{"formula": "PdS2O8", "sg": "C2/m", "case": "300 K", "xc": "r2SCAN+rVV10", "volumetric heat capacity at constant volume [MJ/(m³ K)]": 2.06}